Computed values

crystal  space group  theory  remark  Curie Weiss temperature [K]
CuMn3Br8  C2/m  r²SCAN+U+rVV10  -  -6.3
RuAs3O9  P-1  r²SCAN  -  -12
C2H14F4N2O2V  P-1  r²SCAN+U+rVV10  -  0.11
Rb2GdIrO6  Fm-3m  r²SCAN  With all its spins parallel, the crystal lies 30 meV per spin above this order in r2SCAN, which is far more than in the model. So its spins don't follow the model, and none of these values can be relied on  56
KFeVS3  P21/m  r²SCAN  -  -1520
Sr2CaIrO6  I4/m  r²SCAN  -  -276
RbMnSbCl6  P312  r²SCAN+U+rVV10  -  -1.8
Y6RhSn2  P-62m  r²SCAN  -  231